Crystal, Space group, System, Theory, Remark, Result
Cu2FeF6, P21/c, -, HSE06, -, maximum local magnetic moment 3.45 μ_B; magnetization 0.00 T; E(lowest non-FM order) − E(FM) -17 meV per magnetic atom
Cu2 Mg1 S2 Se2 Si1, Fmm2, selenium-site nitrogen (N_Se), r²SCAN with HSE06 band edges, further charges may be stable, unpaired electron number in the q = 0 state 1; unpaired electron number in the q = -1 state 0.00
Na1 Nd1 O8 S2, P-1, -, r2SCAN, -, hole effective mass at 6 degrees from the direction perpendicular to the ab plane 3.7 m₀; effective hole mass 11° away from the [110] direction 12 m₀; effective hole mass 17° away from the [1−10] direction 45 m₀
Ba1 O6 Ru2, Pbam, -, r2SCAN, -, maximum local spin magnetic moment μ_spin within a sphere 1.22 μ_B; energy by which the best altermagnetic configuration is favored over the best non-altermagnetic one -238 meV per magnetic atom
La2RhIrB2, P21, -, r2SCAN, -, modulus of rigidity 31 GPa; Young's modulus E 85 GPa
Bi1 Rh1 S1, P2_13, sulfur-site fluorine (F_S), HSE06, further charges may be stable, charge-state transition level (0/+1) referenced to the VBM 0.94 eV; charge-state transition level (0/+1) under the CBM 0.00 eV
Ag2CdSnS4, Pmn21, -, HSE06 with spin–orbit coupling, -, "a-axis Seebeck coefficient αa (undoped, T = 900 K) -382 uV/K; Seebeck coefficient Sb of the undoped material at 900 K -718 uV/K; undoped c-axis Seebeck coefficient at 900 K -667 uV/K"
Sc1 Se3 Si1, R-3, "selenium-site chlorine (Cl_Se), in the growth environment that most promotes this defect", r²SCAN+rVV10 with HSE06 band edges, -, defect formation enthalpy with the Fermi energy at midgap 0.78 eV
ScSI, Pmmn, -, HSE06+D3, it relaxed far from the starting structure, calculated bandgap energy 2.5 eV
"aluminum hafnium silicon oxynitride glass (Hf/(Al+Hf+Si) = 0.22, Si/(Al+Hf+Si) = 0.08, N/(N+O) = 0.34)", -, -, r²SCAN+rVV10, a learned potential made the glass; this method failed its lab check; its conductivities tend to be low, Allen–Feldman thermal conductivity κAF at room temperature 1.03 W m⁻¹ K⁻¹; thermal diffusivity α at room temperature 0.430 mm²/s
Al1 Cl4 In1, P2_1/c, -, r2SCAN, -, magnetic moment 0.0 μB per atom
MnCoSn, I4mm, -, WC, -, density of states N(E) averaged over approximately EF ± 0.2 eV 1.014 states/eV per atom; mean Fermi velocity ⟨vF⟩ 2.643 10⁵ m/s; spin polarization near the Fermi level -54.77 %; highest spin magnetic moment among all atomic sites 3.095 μ_B
Au1 Cs1 Hg1 Se2, Cmme, -, r²SCAN+rVV10 shifted to the HSE06 gap, -, a-axis refractive index at 589 nm 2.81; index of refraction along b at a wavelength of 589 nm 2.86; c-axis refractive index at 589 nm 2.88
AgSbTeSe, Cm, -, r²SCAN+rVV10, -, average Bader volume of Ag 22.0 Å^3; average Bader volume of Sb 25.0 Å^3; average Bader volume of Te 32.7 Å^3; average Bader volume of Se 29.5 Å^3
As1 P1 Ta1 V1, Imm2, -, PBEsol, -, lowest zone-centre optic mode frequency (negative when imaginary) 138.3 1/cm
Bi2 O8 Sb1 Y1, Cmmm, -, r2SCAN, -, ωp 2.01 eV; Fermi velocity vF (rms) 3.77 ×10⁵ m/s; ρλ 47.9 ×10⁻¹⁶ Ω m²; smallest intraband plasma frequency 0.85 eV; largest intraband plasma frequency 2.53 eV; product of bulk resistivity and mean free path (ρ0λ) along the optimal axis 30.2 ×10⁻¹⁶ Ω m²
Sr3Si0.375Ge0.625O, Pnma, random alloy, r²SCAN+rVV10, -, alloy formation energy relative to the end members 0.0 meV/atom; Ω (regular solution model) 0.000 eV per shared site; density 4.38 g/cm3; volume in excess of the Vegard's law prediction 0.0 %
HgO (mercuric oxide), Pmmn, -, r²SCAN0, -, calculated Eg (direct) 2.845 eV
Al5Sb3Te3, Pmm2, -, r²SCAN with spin–orbit coupling, "The undoped crystal's own electrons and holes change the coefficient by 10 μV/K or more up to 10¹⁸ per cm³ at 900 K, and the second set's often at heavier doping and lower temperature too. Those values hang on the gap, and on giving electrons and holes the same relaxation time. r2SCAN usually makes a gap too narrow. HSE06 gives these bands a gap of 1.43 eV", "Seebeck coefficient S (undoped, DOS scattering, 600 K) -393 uV/K; Seebeck coefficient S (undoped, DOS scattering, 900 K) -155 uV/K"
Pb3SeO6, R-3, -, PBEsol, -, elastic stiffness coefficient c13 63.72 GPa; elastic stiffness coefficient c33 135.8 GPa; elastic stiffness coefficient c44 36.85 GPa; νH 0.367; vL (polycrystal) 3.718 km/s; vt (polycrystal) 1.704 km/s
As1 Ge1 Pt2 Sc1 Zr1, P2_1/m, -, r²SCAN+D4, -, density 10.99 g/cm3; formation energy with respect to competing phases 75 meV/atom; electronic density of states at the Fermi level N(EF) 0.07 per eV per atom
TiRhGa, P63/mmc, -, r2SCAN, -, worst-axis resistivity scaling figure of merit ρ0 × λ 28.8 ×10⁻¹⁶ Ω m²
Ga1 I6 Na2 Y1, R3, -, r²SCAN+rVV10, -, Vzz at the Y nucleus -0.163 ×10²¹ V/m²; EFG asymmetry parameter η at the Y site 0.00; Vzz at the Ga nucleus 0.137 ×10²¹ V/m²; EFG asymmetry parameter η at the Ga site 0.00; magnitude of CQ(Ga) 0.567 MHz; highest zero-field quadrupole resonance frequency of the Ga nuclei 0.283 MHz
Na3 Rh2 S6 V1, C2/m, -, r2SCAN, -, DOS effective mass md* of the conduction band 1.9 m₀; Nc at room temperature 6.6e+19 cm⁻³; energy separation to the next conduction band of the same spin 0.82 eV; exchange splitting between the conduction band minima of the two spin channels 0.75 eV; mh* 2.6 m₀; density-of-states mass md* for holes 3.0 m₀